When NaPuVBr6 in P-31c is calculated with r2SCAN+U+rVV10, the net magnetization is 0.89 μ_B/atom.
We ran r²SCAN on a neutral titanium vacancy in TiAuAl in P63/mmc (Ti-rich) and found that its defect formation enthalpy ΔHf is 1.39 eV.